Calculated properties

1. Rh6ScP4 in P-6: r2SCAN meta-GGA volume of the unit cell (11 atoms) 154.0 Å³
2. WAl2O5 in C2/m: r2SCAN meta-GGA volume of the unit cell (Z = 12) 1049 Å³
3. NbWS4 in P-6m2: PBE+D3(BJ) volume of the unit cell 107.9 Å³, number of atoms in the cell 6
4. ordered Sr0.5Ca0.5PdAg in Imm2: HSE12 volume of the unit cell (12 atoms) 257.7 Å³, volume per atom 21.48 Å³
5. Ag2Ba2Se3 in C2/m: r²SCAN+rVV10 volume of the unit cell (28 atoms) 787.1 Å³, volume per atom 28.11 Å³
6. HgPb2F6 in Cmce: r2SCAN meta-GGA volume of the unit cell 557.3 Å³, number of atoms in the cell 36
7. ordered Hf1.75Zr0.25Al in Cm: DFT (PBEsol) volume of the unit cell 477.0 Å³, number of atoms in the cell 24, volume per atom 19.87 Å³
8. 413 MAX phase AlTi4N3: GFN1-xTB (tight binding) volume of the unit cell 164.1 Å³, number of atoms in the cell 16, volume per atom 10.25 Å³
9. ZnAu2(CN)8·8H2O in P-1: r²SCAN+rVV10 volume of the unit cell 508.3 Å³, number of atoms in the cell 43
10. IrCo2Sc5 in I4/mcm: r2SCAN meta-GGA volume of the unit cell 589.1 Å³, number of formula units Z 4
11. Zr2CN in C2/m: PET-OMat-S (machine-learned potential) volume of the unit cell 201.6 Å³, number of formula units Z 4
12. ordered ZnSn0.5Ge0.5Sb2 in I-4: SevenNet-l3i5 (machine-learned potential) volume of the unit cell 499.5 Å³, number of atoms in the cell 16
13. orthorhombic magnesium germanium nitride: vdW-DF-cx volume of the unit cell 194.4 Å³, number of atoms in the cell 16
14. ZrBa2SbO6 in R3: r2SCAN meta-GGA volume of the unit cell (hexagonal axes) 907.8 Å³, number of formula units Z 6
15. CoFe5 in P-3m1: r2SCAN meta-GGA volume of the unit cell (Z = 1) 69.06 Å³
16. PtIrSi2 in Pmn2_1: PET-OMat-S (machine-learned potential) volume of the unit cell (8 atoms) 119.1 Å³
17. defect stannite ZnIn2Se4 in I-42m: r²SCAN+rVV10 volume of the unit cell 376.6 Å³, number of formula units Z 2
18. OsSc2Gd2Cl4 in Cc: r2SCAN meta-GGA volume of the unit cell 894.2 Å³, number of atoms in the cell 36, volume per atom 24.84 Å³
19. TaY2LaO7 in Cmcm: r2SCAN meta-GGA volume of the unit cell (Z = 4) 605.9 Å³
20. Y4P2Te in R-3m: r²SCAN+rVV10 volume of the unit cell (hexagonal axes) 559.2 Å³, number of formula units Z 3, volume per atom 26.63 Å³
21. PaCs2I2Cl4 in I4/mmm: r²SCAN+rVV10 volume of the unit cell 681.8 Å³, number of formula units Z 2
22. Al2In2YN5 in Cm: DFT (PBE) volume of the unit cell 280.3 Å³, number of atoms in the cell 20, volume per atom 14.02 Å³
23. ReLuB4 in Cmmm: DFT (PBEsol) volume of the unit cell 236.4 Å³, number of formula units Z 4
24. Pb2MgS3 in P3m1: PET-OMAD-S (machine-learned potential) volume of the unit cell (12 atoms) 353.4 Å³